Computed values

According to r²SCAN, La2Zn5Al3 [Ibam] has a number of 3p electrons per aluminum atom in filled states of 2.9 and an E_F-referenced center of mass of the occupied Al 3p partial DOS of -2.48 eV. According to r²SCAN, La2Pd2SiAs [P-6m2, no. 187] has a reflection dip wavelength λ_dip of 540 nm and a reflectivity at the dip wavelength of 30 %. According to DD-RSH-CAM, BeO [P42/mnm] has a computed DD-RSH-CAM minimum direct gap minus fundamental gap of 0.04 eV. At the r²SCAN level, Ca2CuP [Amm2, no. 38] shows a formation energy per atom of -0.8 eV/atom. According to r²SCAN, TbPtSb [F-43m] (at 600 K) has a phonon frequency below which 50% of the heat is carried for a grain size of 100 nm of 64 1/cm and a phonon frequency below which 90% of the heat is carried for a grain size of 100 nm of 146 1/cm. According to r²SCAN, GdUIr2 [P21/m, no. 11] has a number of 5f electrons per uranium atom in filled states of 2.8, an E_F-referenced center of mass of the occupied U 5f partial DOS of -1.21 eV, a number of 5d electrons per iridium atom in filled states of 7.9 and an E_F-referenced center of mass of the occupied Ir 5d partial DOS of -2.93 eV. According to r²SCAN+SOC, electrons as charge carriers in Bi6Ti3TeO18 [P1, no. 1] has a peak τ-scaled power factor σS²/τ at 300 K of 7.3 ×10¹⁰ W/(m K² s), a peak τ-scaled power factor σS²/τ at 600 K of 16 ×10¹⁰ W/(m K² s) and a peak τ-scaled power factor σS²/τ at 900 K of 20 ×10¹⁰ W/(m K² s). According to r²SCAN+SOC, VRuGe [P-3m1, no. 164] has a MAE density of -1.11 MJ/m³, a MCA energy of -0.28 meV per magnetic atom and a spin part of the magnetisation of 0.15 T. At the r²SCAN level, Ca2MgRh2 [P4/mbm, no. 127] shows a shear modulus μ of 31.4 GPa, an elastic modulus (E) of 81.0 GPa, a ν of 0.29, a crystal density of 4.86 g/cm³, an incompressibility K of 64.7 GPa and a universal anisotropy of 0.16. According to r²SCAN, HfFe6Si6 [P6/mmm, no. 191] has an elastic tensor component C11 of 312 GPa, an elastic tensor component C12 of 86.4 GPa, an elastic tensor component C13 of 75.6 GPa, an elastic tensor component C33 of 429 GPa and an elastic tensor component C44 of 105 GPa. At the HSE06+SOC level, electrons in AgAuTeSe3 [P21/m] shows a peak τ-scaled power factor σS²/τ at 300 K of 8.8 ×10¹⁰ W/(m K² s), a peak τ-scaled power factor σS²/τ at 600 K of 26 ×10¹⁰ W/(m K² s) and a peak τ-scaled power factor σS²/τ at 900 K of 42 ×10¹⁰ W/(m K² s). At the r²SCAN+U level, FrCoPO4 [Pna21] shows a number of 3d electrons per cobalt atom in filled states of 7.2, a normalized first moment of the occupied Co 3d projected density of states about the VBM of -2.50 eV, a number of 3p electrons per phosphorus atom in filled states of 1.1, a normalized first moment of the occupied P 3p projected density of states about the VBM of -5.69 eV, a number of 2p electrons per oxygen atom in filled states of 5.2 and a normalized first moment of the occupied O 2p projected density of states about the VBM of -3.43 eV. According to a photodiode's simulation (drift-diffusion, with HSE06's gap and AMSET on r²SCAN's bands), Cs2MgH2F2 [I4/mmm, no. 139] (wavelength: 248, thickness: 2000, diameter: 50, bias: 3, gap: HSE06, bands: semilocal) has a photodiode cut-off frequency of 0.61 GHz, a quantum efficiency under 248 nm illumination of 85 %, a bandwidth-efficiency product (BEP) of 0.52 GHz and a saturation photocurrent density of 144.8 A/cm². According to r²SCAN+rVV10 with HSE06 band edges, I41/a CaMoO4(001) on P4/mmm K2PdCl4(001) has a valence band offset (film relative to the substrate) of -3.32 eV and a conduction band offset (film relative to the substrate) of -1.55 eV. According to GGA-PBEsol, Cu2SnSiP4 [I-4, no. 82] has a lowest zone-center optical phonon frequency (negative if imaginary) of 91.68 1/cm. At the r²SCAN level, Sr2Pt3AlGe4 [P-4m2] shows a Re ε_r at 633 nm wavelength of -3.6 and an ε_2 at 633 nm of 12. At the r²SCAN level, the (110) surface of NaH [Fm-3m] (ending in NaH over NaH) shows an energy of occupied surface states above the valence band maximum of 0.34 eV, an offset of the empty surface band minimum below the bulk CBM of 0.55 eV and an isotropic surface stress f (tensile positive) of 0.1 N/m. At the r²SCAN+rVV10 level, a-As20In14Sb21Se45 (remark: a learned potential made the glass) shows a mass per unit volume of 5.342 g/cm³, an elastic modulus (E) of 26.9 GPa, a CN_avg of 3.08, a mean bond distance of 2.656 Å and an E_form of -0.221 eV/atom. According to r²SCAN, Li2SnF6 [P-31m, no. 162] has an electric field gradient V_zz at F of 12.2 ×10²¹ V/m² and an asymmetry parameter of the electric field gradient at F of 0.21. According to r²SCAN+rVV10, Ba3InBi [C2/m] has a Re ε_r at 633 nm wavelength of 3.1 and an ε_2 at 633 nm of 11. According to r²SCAN, MoCrAs2 [Imm2, no. 44] has an electric field gradient V_zz at Mo of -1.90 ×10²¹ V/m², an asymmetry parameter of the electric field gradient at Mo of 0.82, an absolute value of the nuclear quadrupole coupling constant of molybdenum of 1.01 MHz, a highest Mo NQR frequency of 0.276 MHz, an electric field gradient V_zz at Cr of -1.12 ×10²¹ V/m² and an asymmetry parameter of the electric field gradient at Cr of 0.81. According to GAM, Cs4Tl4Te4SeS [P-1, no. 2] (-0.75% biaxial strain in the (001) plane) has a strain energy of 0.363 meV per atom and an average in-plane stress (tensile positive) of -0.132 GPa. At the vdW-DF3-opt2 level, Tl2Cu2SnS4 [Ibam, no. 72] shows a formation energy per atom of -0.4 eV/atom. According to r²SCAN, MoSi2-type FeAl2 [I4/mmm] (remark: may be too low, without LO-TO splitting) has a highest phonon frequency ω_max of 480 1/cm.